Within HSE06 hybrid DFT, hexagonal MnGaO$_3$ (P6$_3$/mmc) is found to have a total magnetic moment per atom of 0.80 Bohr magnetons per atom.
rhombohedral RhBO$_3$ (R$\bar{3}$c) was studied in r²SCAN+rVV10, where its total magnetic moment per atom equals 0.00 Bohr magnetons per atom.